Within r2SCAN0, RbNaPb2Sb2 [Cm] is found to have a volume of 36.2 Å³/atom.